Calculated properties

trigonal SiSe2 [P-3m1, No. 164] by LDA (remark: doubtful: it includes the strain energy of another functional's geometry) → relative total energy (C2221 phase taken as zero) -96.47 meV per atom